1. AuSn alloyed with Bi at 1 of 10 Sn positions: r2SCAN meta-GGA relative volume change upon formation from the pure elements 1.28 %, heat of formation (ΔH_form) -0.1736 eV/atom, energy above the convex hull of competing phases -0.0001 eV/atom
2. Au2RhSn4 [C2/m, #12]: r2SCAN meta-GGA E above hull 13 meV per atom, energy of cohesion 3.85 eV/atom, total density of states (TDOS) at EF 0.36 per eV per atom, bare electronic specific heat coefficient γ 5.88 mJ/(mol K²), calculated density 10.22 g/cc, formation energy E_f calculated with spin–orbit coupling (SOC) -0.243 eV/atom
3. BPd [Pnma, #62]: PBEsol+DMFT γ 1.674 mJ/(mol K²)
4. Ir6MnV3 [P21/m, #11]: r2SCAN meta-GGA E above hull 46 meV per atom, energy of cohesion 6.51 eV/atom, total density of states (TDOS) at EF 0.58 per eV per atom, bare electronic specific heat coefficient γ 13.7 mJ/(mol K²), calculated density 16.42 g/cc, formation energy E_f calculated with spin–orbit coupling (SOC) -0.512 eV/atom
5. Ga4Ru2Sc3 [C2/m, #12]: r2SCAN meta-GGA E above hull 40 meV per atom, energy of cohesion 4.66 eV/atom, total density of states (TDOS) at EF 0.32 per eV per atom, bare electronic specific heat coefficient γ 6.75 mJ/(mol K²), calculated density 6.70 g/cc
6. Ag2Ni2PtO6 [C2/m]: r2SCAN+U E above hull 81 meV per atom, total density of states (TDOS) at EF 0.32 per eV per atom, bare electronic specific heat coefficient γ 8.2 mJ/(mol K²), calculated density 7.93 g/cc, formation energy E_f calculated with spin–orbit coupling (SOC) -0.704 eV/atom
7. Bi3Se4 [R-3m, #166]: r2SCAN+rVV10, harmonic, at constant volume constant-volume heat capacity at 298 K (r2SCAN, harmonic approximation) 171.5 J/(mol K)
8. dibismuth tritelluride (Bi2Te3) [R3m, #160]: r2SCAN+rVV10 constant-volume heat capacity at 50 K 80.0 J/(mol K), constant-volume heat capacity at 100 K 110.0 J/(mol K), constant-volume heat capacity at 200 K 120.5 J/(mol K), constant-volume heat capacity at 298 K 123.0 J/(mol K), constant-volume heat capacity at 600 K 124.5 J/(mol K), constant-volume heat capacity at 1000 K 124.5 J/(mol K); vs lab value: Bi2Te3 (R-3m): heat capacity 28.8 cal/(mol K) (298 K)
9. O8Pa3 [P-62m, #189]: r2SCAN meta-GGA E above hull 115 meV per atom, energy of cohesion 7.36 eV/atom, total density of states (TDOS) at EF 0.52 per eV per atom, bare electronic specific heat coefficient γ 13.4 mJ/(mol K²), calculated density 7.87 g/cc, formation energy E_f calculated with spin–orbit coupling (SOC) -3.609 eV/atom
10. glassy Ge17As8Se75: r2SCAN+rVV10 (remark: a learned potential made the glass) vibrational entropy (300 K) 5.00 k_B per atom, phonon zero-point energy 27.2 meV per atom
11. Ti2FeCo3 [P-3m1]: r2SCAN meta-GGA E above hull 20 meV per atom, energy of cohesion 5.03 eV/atom, total density of states (TDOS) at EF 0.47 per eV per atom, bare electronic specific heat coefficient γ 6.60 mJ/(mol K²), calculated density 7.18 g/cc
12. Ag3Ga2Mg3 [P-62m, #189]: r2SCAN meta-GGA E above hull 62 meV per atom, energy of cohesion 2.54 eV/atom, total density of states (TDOS) at EF 0.23 per eV per atom, bare electronic specific heat coefficient γ 4.40 mJ/(mol K²), calculated density 6.09 g/cc
13. Au7GaAl2 [C2/c]: r2SCAN meta-GGA E above hull 55 meV per atom, energy of cohesion 3.59 eV/atom, total density of states (TDOS) at EF 0.26 per eV per atom, bare electronic specific heat coefficient γ 6.2 mJ/(mol K²), calculated density 14.3 g/cc, formation energy E_f calculated with spin–orbit coupling (SOC) -0.204 eV/atom
14. melt-quenched amorphous Fe69W5B26: r2SCAN meta-GGA (remark: a learned potential made the glass) vibrational entropy (300 K) 2.89 k_B per atom, phonon zero-point energy 52.7 meV per atom
15. (110) AlNiRh2 surface [Fm-3m, #225], film 8.3 angstroms in thickness: PBEsol+DMFT γ 23.896 mJ/(mol K²)
16. CuNi2S3 [Fdd2, #43]: r2SCAN meta-GGA E above hull 43 meV per atom, energy of cohesion 4.06 eV/atom, total density of states (TDOS) at EF 0.63 per eV per atom, bare electronic specific heat coefficient γ 9.00 mJ/(mol K²), calculated density 4.62 g/cc
17. La5In2Te2 [Cmce]: r2SCAN+rVV10 E above hull 16 meV per atom, energy of cohesion 4.62 eV/atom, total density of states (TDOS) at EF 0.72 per eV per atom, bare electronic specific heat coefficient γ 15.30 mJ/(mol K²), calculated density 6.56 g/cc, formation energy E_f calculated with spin–orbit coupling (SOC) -1.123 eV/atom
18. CuPtTe4 [P2/m]: r2SCAN+rVV10 E above hull 20 meV per atom, energy of cohesion 3.59 eV/atom, total density of states (TDOS) at EF 0.49 per eV per atom, bare electronic specific heat coefficient γ 6.96 mJ/(mol K²), calculated density 8.77 g/cc, formation energy E_f calculated with spin–orbit coupling (SOC) -0.204 eV/atom
19. Mn2GeSn [P4/mmm], on the lattice of Mn2GeAl: PBEsol+DMFT γ 20.116 mJ/(mol K²)
20. BaBi4In3 [C2/m, #12]: r2SCAN+rVV10 E above hull 112 meV per atom, energy of cohesion 2.78 eV/atom, total density of states (TDOS) at EF 0.41 per eV per atom, bare electronic specific heat coefficient γ 7.84 mJ/(mol K²), calculated density 8.39 g/cc, formation energy E_f calculated with spin–orbit coupling (SOC) -0.233 eV/atom
21. NiAs-type titanium monosulphide (TiS): PBEsol+DMFT γ 4.746 mJ/(mol K²)
22. Pt4Rh [I4/m, #87]: r2SCAN meta-GGA E above hull 0.0 meV per atom, energy of cohesion 5.65 eV/atom, total density of states (TDOS) at EF 1.26 per eV per atom, bare electronic specific heat coefficient γ 14.85 mJ/(mol K²), calculated density 19.48 g/cc, formation energy E_f calculated with spin–orbit coupling (SOC) -0.023 eV/atom
23. MgPd12Ti3 [P4/mmm, #123]: r2SCAN meta-GGA E above hull 0.0 meV per atom, energy of cohesion 4.69 eV/atom, total density of states (TDOS) at EF 0.43 per eV per atom, bare electronic specific heat coefficient γ 16.3 mJ/(mol K²), calculated density 10.08 g/cc
24. Co4Ni15V [P4/mmm, #123]: r2SCAN meta-GGA E above hull 32 meV per atom, energy of cohesion 4.69 eV/atom, total density of states (TDOS) at EF 1.11 per eV per atom, bare electronic specific heat coefficient γ 52.2 mJ/(mol K²), calculated density 9.05 g/cc